{"compound": "Ba2Gd2Si4O13", "space_group": "C2/c", "system": "at 600 K", "method": "r2SCAN meta-GGA", "50% quantile of the κL-weighted phonon frequency distribution for a 100 nm grain size [1/cm]": 55, "90% quantile of the κL-weighted phonon frequency distribution for a 100 nm grain size [1/cm]": 407}